Calculated properties

According to DFT-r2SCAN, a (100)-oriented surface of Zr6Cu7Zn16 intermetallic (Fm-3m, no. 225) has a non-dissociative NH3 adsorption energy with the r2SCAN functional of -1.08 eV.